DFT results

We ran r²SCAN+rVV10 on BaSrCa2Sb2O (space group I4mm, no. 107) and found that its root mean square atomic displacement (Ba, ∥ c, 298 K) is 0.104 Å, its u_rms of Ba perpendicular to c at 298 K is 0.095 Å, its root mean square atomic displacement (Sr, ∥ c, 298 K) is 0.102 Å, its u_rms of Sr perpendicular to c at 298 K is 0.101 Å, its root mean square atomic displacement (Ca, ∥ c, 298 K) is 0.099 Å and its u_rms of Ca perpendicular to c at 298 K is 0.092 Å.
We ran r²SCAN+U+rVV10 on Mn5SnO12 (space group C2/m, no. 12) and found that its O a-axis RMS displacement at 298 K is 0.070 Å, its square root of the b-axis mean-square displacement of O at 298 K is 0.070 Å and its root mean square atomic displacement (O, ∥ c, 298 K) is 0.091 Å.
When potassium tetrathiomolybdate(VI) (K2MoS4) (space group Pnma, no. 62) is calculated with r²SCAN+rVV10, the K a-axis RMS displacement at 298 K is 0.160 Å, the square root of the b-axis mean-square displacement of K at 298 K is 0.184 Å, the root mean square atomic displacement (K, ∥ c, 298 K) is 0.180 Å, the Mo a-axis RMS displacement at 298 K is 0.126 Å, the square root of the b-axis mean-square displacement of Mo at 298 K is 0.122 Å and the root mean square atomic displacement (Mo, ∥ c, 298 K) is 0.122 Å.
We ran r²SCAN on CuZrNS (space group R-3m) and found that its root mean square atomic displacement (Cu, ∥ c, 298 K) is 0.122 Å, its u_rms of Cu perpendicular to c at 298 K is 0.116 Å, its root mean square atomic displacement (Zr, ∥ c, 298 K) is 0.064 Å, its u_rms of Zr perpendicular to c at 298 K is 0.061 Å, its root mean square atomic displacement (N, ∥ c, 298 K) is 0.068 Å and its u_rms of N perpendicular to c at 298 K is 0.070 Å.
When La3CuSnSe7 (space group P63) is calculated with r²SCAN+rVV10, the root mean square atomic displacement (La, ∥ c, 298 K) is 0.104 Å, the u_rms of La perpendicular to c at 298 K is 0.092 Å, the root mean square atomic displacement (Cu, ∥ c, 298 K) is 0.178 Å, the u_rms of Cu perpendicular to c at 298 K is 0.102 Å, the root mean square atomic displacement (Sn, ∥ c, 298 K) is 0.085 Å and the u_rms of Sn perpendicular to c at 298 K is 0.105 Å.
When AgB3O5 (space group Pna21) is calculated with r²SCAN, the Ag a-axis RMS displacement at 298 K is 0.109 Å, the square root of the b-axis mean-square displacement of Ag at 298 K is 0.089 Å, the root mean square atomic displacement (Ag, ∥ c, 298 K) is 0.124 Å, the B a-axis RMS displacement at 298 K is 0.068 Å, the square root of the b-axis mean-square displacement of B at 298 K is 0.065 Å and the root mean square atomic displacement (B, ∥ c, 298 K) is 0.075 Å.
When BaPr2In2O7 (space group P4_2/mnm, no. 136) is calculated with r²SCAN, the root mean square atomic displacement (O, ∥ c, 298 K) is 0.096 Å and the u_rms of O perpendicular to c at 298 K is 0.093 Å.
We ran r²SCAN+U on Rb2Ni(SO4)2·6H2O Tutton salt and found that its Rb a-axis RMS displacement at 298 K is 0.165 Å, its square root of the b-axis mean-square displacement of Rb at 298 K is 0.161 Å, its root mean square atomic displacement (Rb, ∥ c, 298 K) is 0.160 Å, its Ni a-axis RMS displacement at 298 K is 0.122 Å, its square root of the b-axis mean-square displacement of Ni at 298 K is 0.123 Å and its root mean square atomic displacement (Ni, ∥ c, 298 K) is 0.116 Å.
When ZnMnSnO4 (space group P4_122, no. 91) is calculated with r²SCAN+U, the root mean square atomic displacement (Zn, ∥ c, 298 K) is 0.082 Å, the u_rms of Zn perpendicular to c at 298 K is 0.083 Å, the root mean square atomic displacement (Mn, ∥ c, 298 K) is 0.080 Å, the u_rms of Mn perpendicular to c at 298 K is 0.078 Å, the root mean square atomic displacement (Sn, ∥ c, 298 K) is 0.065 Å and the u_rms of Sn perpendicular to c at 298 K is 0.064 Å.
We ran r²SCAN on BaSrMg2Si2 (space group P4mm, no. 99) and found that its root mean square atomic displacement (Si, ∥ c, 298 K) is 0.103 Å and its u_rms of Si perpendicular to c at 298 K is 0.093 Å.
When Na3LiZnTeO6 (space group C2, no. 5) is calculated with r²SCAN, the Na a-axis RMS displacement at 298 K is 0.110 Å, the square root of the b-axis mean-square displacement of Na at 298 K is 0.097 Å, the root mean square atomic displacement (Na, ∥ c, 298 K) is 0.102 Å, the Li a-axis RMS displacement at 298 K is 0.118 Å, the square root of the b-axis mean-square displacement of Li at 298 K is 0.115 Å and the root mean square atomic displacement (Li, ∥ c, 298 K) is 0.125 Å.
When La3BiO7 (space group Cmcm, no. 63) is calculated with r²SCAN, the O a-axis RMS displacement at 298 K is 0.101 Å, the square root of the b-axis mean-square displacement of O at 298 K is 0.092 Å and the root mean square atomic displacement (O, ∥ c, 298 K) is 0.087 Å.